First-principles data

- CuZn13 [C2/m]: r²SCAN elastic constant (C44) 22.8 GPa, elastic constant (C55) 29.2 GPa, elastic constant (C66) 18.8 GPa, elastic constant (C15) 0.6 GPa, elastic constant (C25) -1.5 GPa, elastic constant (C35) 12.2 GPa
- Mg$_2$HgZnTe$_2$Se$_2$ [#25]: HSE06 theoretical band gap 1.78 eV
- C$_{14}$H$_{10}$O$_2$N$_2$Cl$_2$ [#2]: r2SCAN+rVV10 distance to the next valence band 0.35 eV
- calcite-type gallium borate [#167]: r²SCAN highest phonon frequency 1422 cm-1, highest longitudinal phonon frequency at gamma 1422 cm-1, mean phonon frequency 562 cm-1, Debye temperature of the mean phonon frequency 1078 K, widest phonon gap 291 cm-1, zero point energy 104.5 meV/atom